{"formula": "calcite calcium carbonate", "sg": "R3̄c, no. 167", "xc": "r2SCAN meta-GGA", "rms displacement along one axis at 298 K (Ca) [Å]": 0.097, "rms displacement along one axis at 298 K (C) [Å]": 0.093, "rms displacement along one axis at 298 K (O) [Å]": 0.124}
{"formula": "monoclinic RhTeCl", "sg": "C2/m, no. 12", "case": "n-type carriers", "xc": "r2SCAN + SOC", "remark": "The undoped crystal's own electrons and holes change the coefficient by 10 μV/K or more up to 10¹⁹ per cm³ at 900 K, and the second set's often at heavier doping and lower temperature too. Those values hang on the gap, and on giving electrons and holes the same relaxation time. r2SCAN usually makes a gap too narrow. HSE06 gives these bands a gap of 1.63 eV", "Seebeck coefficient at 900 K (doping 1e+18 per cm³) [μV/K]": -391, "Seebeck coefficient at 900 K (doping 1e+19 per cm³) [μV/K]": -532, "Seebeck coefficient at 900 K (doping 1e+20 per cm³) [μV/K]": -358, "Seebeck coefficient at 900 K (doping 1e+21 per cm³) [μV/K]": -171}
{"formula": "Sc3ZnO", "sg": "P63/m", "xc": "MACE-MPA-0 (machine-learned potential)", "shear modulus (Hill average) [GPa]": 36.11, "Young's modulus (Hill average) [GPa]": 95.67, "elastic constant C11 [GPa]": 181.2, "elastic constant C12 [GPa]": 68.37, "elastic constant C13 [GPa]": 37.90, "elastic constant C33 [GPa]": 171.6}
{"formula": "rhombohedral NaBaSr₃Ta₃O₁₂", "sg": "R3̄m, no. 166", "xc": "B3PW91", "remark": "doubtful: it includes the strain energy of another functional's geometry", "energy of mixing from NaBa4Ta3O12 and NaSr4Ta3O12 in the Im-3m structure [meV/atom]": 1.321}
{"formula": "Mn3B4", "sg": "Immm", "case": "dilute Al solute", "xc": "r2SCAN meta-GGA", "remark": "it replaces Mn", "heat of solution at saturation [eV]": 0.46, "change of volume [Å³ per solute atom]": 1.6}
{"formula": "tetragonal cadmium monoxide", "sg": "I4/m, no. 87", "xc": "r2SCAN shifted to the HSE06 gap", "computed onset above band gap [eV]": 0.04, "onset of direct absorption at 10 per μm [eV]": 2.24, "direct absorption at 589 nm [per μm]": 8.5, "efficiency of an ideal solar cell 0.5 μm thick by direct absorption [%]": 28.5}
{"formula": "tetragonal BaMn₂Sn₂", "sg": "I4/mmm, no. 139", "case": "(101)-oriented surface, half a layer of Ba termination above Mn", "xc": "r2SCAN meta-GGA", "work function [eV]": 2.36}
{"formula": "monoclinic KTbP₄O₁₂", "sg": "P2₁, no. 4", "xc": "HSE06 hybrid DFT", "remark": "4f levels left out", "computed least direct gap [eV]": 7.45}
{"formula": "hexagonal Nb₂V₃Rh", "sg": "P6₃/mmc, no. 194", "xc": "r2SCAN meta-GGA", "field gradient Vzz (Nb) [×10²¹ V/m²]": -0.96, "field gradient's asymmetry (Nb)": 0.00, "quadrupole coupling size (Nb) [MHz]": 7.47, "highest NQR line (Nb) [MHz]": 1.24, "field gradient Vzz (V) [×10²¹ V/m²]": -2.80, "field gradient's asymmetry (V)": 0.43}
{"formula": "MoCuP2", "sg": "P63/mmc", "xc": "r2SCAN meta-GGA", "states at the Fermi level per eV per atom of its element (Mo 4d)": 0.44, "states at the Fermi level per eV per atom of its element (Cu 3d)": 0.24, "states at the Fermi level per eV per atom of its element (P 3p)": 0.22}
{"formula": "orthorhombic Zn₂TiON₂", "sg": "Cmc2₁, no. 36", "xc": "r2SCAN meta-GGA", "remark": "signs depend on the cell's orientation", "Pockels coefficient (r33) [pm/V]": -4.35, "Pockels coefficient (r51) [pm/V]": 1.80, "Pockels coefficient (r13) [pm/V]": 1.38, "Pockels coefficient (r42) [pm/V]": 1.12, "Pockels coefficient (r23) [pm/V]": 0.58}
{"formula": "cubic Sc₃SnO", "sg": "Pm3̄m, no. 221", "case": "V_{O} (q = 0), supercell of 35 atoms", "xc": "HSE06 hybrid DFT", "density of states within about 0.4 eV of the Fermi level [states/eV per atom]": 0.723}